First-principles data

Crystal & Symmetry & Method & Result \\
\hline
cobalt ferrite & #74 & HSE06 hybrid DFT & volume of the unit cell 293.7 Å³; number of atoms in the cell 28 \\
Sr3PbSe4 & #139 & r²SCAN+rVV10 & volume of the unit cell 481.1 Å³; number of atoms in the cell 16; volume per atom 30.07 Å³ \\
BaReH9 & P63/mmc & r2SCAN meta-GGA & volume of the unit cell (Z = 2) 226.4 Å³ \\
NiMnTi2N4 & #65 & r2SCAN meta-GGA & volume of the unit cell (Z = 2) 148.3 Å³ \\